trigonal potassium hexacyanoplatinate (K2Pt(CN)6) in No. 162 by DFT-r2SCAN -> electric field gradient Vzz at N -7.62 ×10²¹ V/m², (Vxx − Vyy)/Vzz at the N site 0.00, modulus of the nitrogen nuclear quadrupole coupling e²Qq/h 3.77 MHz, highest NQR transition frequency for N 2.83 MHz
La2Ni4PtSb3 in P-4m2 by DFT-r2SCAN -> unscreened Drude plasma frequency ħω_p 3.27 eV, lowest of the three principal unscreened plasma energies 2.34 eV, lowest-energy plasmon 13.76 eV, quasi-static Q_LSPR (−ε1/ε2) at 633 nm 0.01, absorptance averaged over the solar spectrum in the opaque limit 48 %, visible light transmittance of a 10 nm film 33 %
tetragonal TiRhCuZn in No. 119 by DFT-r2SCAN -> electric field gradient Vzz at Cu -0.53 ×10²¹ V/m², (Vxx − Vyy)/Vzz at the Cu site 0.00, modulus of the copper nuclear quadrupole coupling e²Qq/h 2.82 MHz, highest NQR transition frequency for Cu 1.41 MHz, electric field gradient Vzz at Zn -0.16 ×10²¹ V/m², (Vxx − Vyy)/Vzz at the Zn site 0.00
tetragonal YRhSi in No. 129 by DFT-PBEsol -> density of electronic states g(E) within roughly 0.2 eV on either side of the Fermi level 0.643 states/eV per atom, Voigt–Reuss–Hill shear modulus 69.98 GPa, isotropic Young's modulus in the Voigt–Reuss–Hill (VRH) scheme 175.4 GPa, C11 217.8 GPa, C12 93.35 GPa, C13 79.38 GPa
2H-tungsten(IV) selenide in No. 194, substitutional H impurity at the Se site (HSe) by DD-RSH-CAM -> (+/0) CTL above the VBM 0.42 eV, (+/0) CTL below the CBM 1.10 eV, (0/-) CTL above the VBM 1.09 eV, (0/-) CTL below the CBM 0.43 eV
tetragonal WNi4Al3 in No. 139 by DFT-HSE06 -> theoretical Eg 0.0 eV
tetragonal AgBS2O8 in No. 130 by DFT-r2SCAN -> position of the strongest infrared absorption band 1015 cm^-1, intensity of the strongest infrared line 2606 km/mol, IR intensity summed over all modes 8534 km/mol, highest LO frequency of the IR-active modes 1402 cm^-1
tetragonal NiPdPtAl in No. 119 by DFT-r2SCAN -> Ni 3d projected DOS at the Fermi level (states/eV per Ni atom) 1.13, Pd 4d projected DOS at the Fermi level (states/eV per Pd atom) 0.25, Pt 5d projected DOS at the Fermi level (states/eV per Pt atom) 0.31, Al 3p projected DOS at the Fermi level (states/eV per Al atom) 0.25
AuBe5-type ZrNi5 in F-43m by DFT-r2SCAN -> average Zr vibrational frequency ωav 162 cm^-1, average Ni vibrational frequency ωav 197 cm^-1
monoclinic KSr2PuCl8 in No. 10 by r²SCAN+rVV10 -> Pu local moment 4.71 μB
orthorhombic HoCuS2 in No. 62, Cu self-interstitial (Cu_{i}), in the growth environment that most promotes this defect by r²SCAN with HSE06 band edges (remark: further charges may be stable) -> defect formation energy at mid-gap 0.66 eV
monoclinic RbLu(SeO4)2 in No. 12 by DFT-r2SCAN -> NN Se–O separation 1.61 Å, NN Lu–O separation 2.17 Å, NN Rb–O separation 3.02 Å